crystal	symmetry	case	method	result
Ta2NbMo5	I4/mmm	-	r²SCAN	unscreened free-electron (Drude) plasma energy 7.55 eV; lowest principal unscreened plasma frequency 7.34 eV; energy of the lowest plasmon mode 11.36 eV; LSPR quality factor −ε′/ε″ (λ = 633 nm) 0.16; α_s (opaque sample) 34 %; T_vis of a 10 nm film 20 %
WSi2N4 on In2Se3-tet	-	-	r²SCAN+rVV10	interlayer adhesion energy 16.1 meV Å⁻²; interface spacing 3.35 Å; interfacial dipole shift -0.114 eV
SrCaGa2N2	P4mm	(100) facet, top layer a half-occupied layer of CaGaN, then SrGaN	r²SCAN	surface energy σ 0.87 J m-2
Sc8AuGa2	C2/m	-	r²SCAN	electronic density of states at the Fermi level N(E_F) 0.71 per eV per atom